DFT results

| Compound | Symmetry | System | Functional | Remark | Result | experiment |
|---|---|---|---|---|---|---|
| CoGa2Se3 | P3m1 | - | r²SCAN+rVV10 | - | density 5.21 g/cm³; energy above competing phases 159 meV/atom; cohesive energy 3.61 eV/atom | - |
| Li7AlNb2O10 | P1, no. 1 | - | r2SCAN meta-GGA | - | density 3.89 g/cm³; energy above competing phases 43 meV/atom; cohesive energy 5.45 eV/atom | - |
| SrPt2Zn9 | I4_1/amd, no. 141 | - | r2SCAN meta-GGA | - | density 9.07 g/cm³; energy above competing phases 1 meV/atom; cohesive energy 2.62 eV/atom; states at Fermi level 0.51 per eV per atom | - |
| non-crystalline Fe67B15P18 | - | - | r2SCAN meta-GGA | a learned potential made the glass | density 6.87 g/cm³ | - |
| NaSr3NbO6 | R-3c, no. 167 | - | r2SCAN meta-GGA | - | density 4.93 g/cm³; energy above competing phases -36 meV/atom; cohesive energy 5.70 eV/atom | - |
| NaZn2ScO4 | R-3m, no. 166 | - | r2SCAN meta-GGA | - | density 4.65 g/cm³; energy above competing phases 15 meV/atom; cohesive energy 4.79 eV/atom | - |
| SiSe2 | I-42d, no. 122 | - | r2SCAN meta-GGA | - | density 3.89 g/cm³; energy above competing phases 17 meV/atom; cohesive energy 3.75 eV/atom | SiSe2 (phase not stated): density 3.665 g/cm³, cohesive energy 3.61 eV per atom (heats of formation) |
| Mo9Tc11Zn3Si37 | P4mm, no. 99 | spin polarisation off | r2SCAN meta-GGA | - | density 6.71 g/cm³; cohesive energy 5.40 eV/atom; states at Fermi level 0.222 per eV per atom | - |
| amorphous hafnium lanthanum aluminum oxynitride (La/(Hf+La+Al) = 0.29, Al/(Hf+La+Al) = 0.28, N/(N+O) = 0.44) | - | - | r²SCAN+rVV10 | a learned potential made the glass | density 7.063 g/cm³; Young's modulus 116 GPa; mean coordination of the cations 5.40; mean bond length 2.199 Å; formation energy -2.67 eV/atom | - |
| Mg7Tl2 | P-31m | - | r2SCAN meta-GGA | - | density 4.59 g/cm³; cohesive energy 1.79 eV/atom; states at Fermi level 0.35 per eV per atom | - |
| Ru3Au5 | Pmn2_1, no. 31 | - | r2SCAN meta-GGA | - | density 16.45 g/cm³; energy above competing phases 51 meV/atom; cohesive energy 4.45 eV/atom; states at Fermi level 0.48 per eV per atom | - |
| La2CdO4 | Pnma | - | r2SCAN meta-GGA | - | density 5.87 g/cm³; energy above competing phases 82 meV/atom; cohesive energy 5.81 eV/atom | - |